Computed values

PET-MAD-S 1.6 (machine-learned potential) gives tetragonal Ag₂HgSiSe₄ (space group I4̄2m, no. 121) a cell volume V (Z = 2) of 414.8 Å³.